| Crystal | Symmetry | Method | Result |
|---|---|---|---|
| Pb2HfZrO6 | Pmm2 | DFT (PBE) | unit-cell volume 147.4 Å³; number of atoms in the cell 10; volume per atom 14.74 Å³ |
| Ti5TaIr2 | P-4m2 | DFT (r2SCAN) | unit-cell volume (8 atoms) 126.4 Å³ |